DFT results

* AgSnP2Se6 (C2), 119Sn Mössbauer spectrum: r²SCAN+rVV10 Sn Mössbauer shift δ (w.r.t. CaSnO₃ or SnO₂) 2.99 mm/s, quadrupole splitting (QS) at the Sn site 0.10 mm/s, electric field gradient (EFG) Vzz at tin nuclei -1.10 ×10²¹ V/m², asymmetry parameter of the electric field gradient at Sn 0.77
* CrCe₈S₁₇ (C2/m, monoclinic): DFT-r2SCAN on-site magnetic moment m_Cr 2.61 μB
* GaZnSb₂ (I-42d, tetragonal): r²SCAN+rVV10 R at λ = 450 nm 29 %, R at λ = 550 nm 23 %, R at λ = 633 nm 13 %, R at λ = 650 nm 15 %
* GaIrMn (Pnma, orthorhombic): DFT-r2SCAN average atomic basin volume of manganese from Bader analysis 10.7 Å³, average atomic basin volume of iridium from Bader analysis 20.1 Å³, average atomic basin volume of gallium from Bader analysis 11.6 Å³